DFT results

Compound, Space group, Method, Result
HgZnS2, Pna21, HSE06, volume of the unit cell 363.6 Å³; number of formula units Z 4
SrCu2SiS4, P-42c, GGA-PBEsol, unit cell volume (Z = 2) 329.9 Å³
Li6SiS4I2, P21, r²SCAN, unit cell volume (26 atoms) 565.2 Å³
GaN, -, r²SCAN, conventional cell volume (4 atoms) 45.73 Å³; volume per atom 11.43 Å³